First-principles data

1. rhombohedral GaAl4P5 (R3m, no. 160): r2SCAN+rVV10 bulk modulus B 91 GPa